Computed values

cubic YPb2BiO6 (space group Fm-3m, #225) by SevenNet-l3i5 (machine-learned potential) => cell volume 640.4 Å³, number of atoms in the cell 40, volume per atom 16.01 Å³